Computed values

With r2SCAN, we obtain for TiN(001)/Si(001) interface with Ga substituted for Si (sheet concentration of 0.67×10¹⁴ atoms/cm²) (remark: an idealized interface; this method failed its lab check) a segregation energy relative to bulk silicon of -1.19 eV and a change in electron barrier height upon doping of 0.06 eV.
Calculations on Mg3Au2Ga3 in Cmcm with r2SCAN yield a mass density of 7.52 g/cc, an energy above the lowest-energy combination of other phases of 25 meV atom⁻¹, a cohesion energy of 2.91 eV atom⁻¹ and a density of states at the Fermi level of 0.30 per eV per atom.
With r2SCAN+U+rVV10, we obtain for Cs2SrCrCl6 in I4/mmm a total magnetic moment per atom of 0.00 μB/atom.
With r2SCAN+rVV10, we obtain for RbSb2 in C2/m (T = 600 K) a phonon thermal conductivity in the a direction inside one 100 nm grain of 0.27 W/(m·K), a grain-interior phonon thermal conductivity parallel to b at 100 nm grain size of 0.56 W/(m·K) and a c-axis lattice thermal conductivity of a single 100 nm grain of 0.30 W/(m·K).
With r2SCAN, we obtain for Sc4MgSnC2 in P-6m2 an ε2 at 3 eV excluding the intraband (Drude) term of 8.4 and an ε2 at 5 eV excluding the intraband (Drude) term of 5.9.
Calculations on the (310) surface of antiperovskite Co3PdN with r2SCAN yield an E_surf of 2.06 J/m².
As measured, Sb2Se3 (orthorhombic, Pnma) has a density of 5.81 g/cm³. With r2SCAN+D4, we obtain for rhombohedral antimony triselenide a mass density of 5.83 g/cc.
Calculations on the (0001) surface of Sr2Pt3O8 in R-3m (ending in Sr over 3 O, from the bulk band edges) with r2SCAN yield an E_vac − E_CBM of 1.09 eV.
With r2SCAN, we obtain for ScSnF7 in P2_1/c a principal component of the electric field gradient at the scandium site of 1.56 ×10²¹ V/m², an EFG asymmetry (Sc) of 0.92, a magnitude of the Sc quadrupole coupling constant of 8.32 MHz, a highest NQR transition frequency for Sc of 1.62 MHz, a principal component of the electric field gradient at the tin site of -3.33 ×10²¹ V/m² and an EFG asymmetry (Sn) of 0.59.
With TASK, we obtain for Cu3VSSe3 in R3m a calculated band gap of 1.15 eV.
With HSE06, we obtain for Mg2YSi2 in P4/mmm ((001)-plane biaxial strain: -0.8%) (remark: without LO-TO splitting) an ω_max(Γ) of 488 1/cm.
With r2SCAN+rVV10, we obtain for Pm-3m Pd3Sn(100) on Fm-3m KF(100) a shortest nearest-neighbor distance across the interface of 2.58 Å and a dipole-induced potential shift at the interface of 2.21 eV.
Calculations on a missing F atom in PtOF2 in Pca2_1 (on the 4a site, fractional coordinates 0.15, 0.38, 0.12) with r2SCAN+rVV10 with HSE06 band edges (remark: further charges may be stable) yield an unpaired-spin count for q = 0 of 1.
With r2SCAN+rVV10, we obtain for Fr2TlCuBr6 in Fm-3m a CIELAB lightness of 26, an a* coordinate in CIELAB color space of 29, a b* value of -9 and a CIELAB chroma C* of 30.
Calculations on Tl2PbUSe4 in P2/m with r2SCAN+rVV10 yield a formation energy of -0.94 eV atom⁻¹.
Calculations on Ta2CoB2 in Immm with r2SCAN yield an absolute local spin moment on Co including SOC of 0.61 Bohr magnetons.
With r2SCAN, we obtain for ScPd6Zn in P4/mmm a N(EF) of 0.77 per eV per atom.
Calculations on Li2MgAs2 in P31m with r2SCAN+rVV10 yield a mass density of 3.48 g/cc, an energy above the lowest-energy combination of other phases of 184 meV atom⁻¹, a cohesion energy of 2.81 eV atom⁻¹ and a density of states at the Fermi level of 0.13 per eV per atom.
With r2SCAN, we obtain for Pt3InSb2 in Cmcm an unscreened plasma frequency of 5.22 eV, a Fermi velocity vF (rms) of 7.82 ×10⁵ m/s, a bulk resistivity × electron mean free path of 15.1 ×10⁻¹⁶ Ω m², a min. plasma freq. of 4.87 eV, a maximum plasma frequency of 5.56 eV and a resistivity scaling figure of merit ρλ for the best axis of 12.7 ×10⁻¹⁶ Ω m².
With r2SCAN, we obtain for Gd3GaS6 in Cmc2_1 a shortest Ga–S bond length of 2.27 Å and a shortest Gd–S bond length of 2.70 Å.
Calculations on Mn7(PO4)6 in P-1 with r2SCAN+U (remark: without scattering by spins) yield a r2SCAN+U phonon thermal conductivity in the a direction at 300 K from Boltzmann transport theory of 1.70 W/(m·K), a r2SCAN+U phonon thermal conductivity in the b direction at 300 K from the Boltzmann transport equation of 1.14 W/(m·K), a κL along c at 300 K (r2SCAN+U, phonon BTE) of 1.28 W/(m·K), a largest principal value of the r2SCAN+U BTE lattice thermal conductivity tensor at 300 K of 1.72 W/(m·K) and an average κL at 300 K without isotope scattering (r2SCAN+U, phonon BTE) of 1.32 W/(m·K).
Calculations on Rb2MnU2Se6 in C2/m with r2SCAN+rVV10 yield a ⟨q_Bader⟩(Rb) of 0.81 e, a ⟨q_Bader⟩(Mn) of 1.21 e, a ⟨q_Bader⟩(U) of 1.96 e and a ⟨q_Bader⟩(Se) of -1.12 e.
With r2SCAN, we obtain for Sc8Ru2Ga in Imm2 an abs. cross section per particle volume (small sphere in water, 400–700 nm) of 13 μm²/μm³ and an abs. cross section per particle volume (small sphere in water, 700–1350 nm) of 4.8 μm²/μm³.
Calculations on La2MnIn8 in P4/mmm with r2SCAN yield a d ln M/d ln V of 0.53 and a bulk modulus of 53.5 GPa.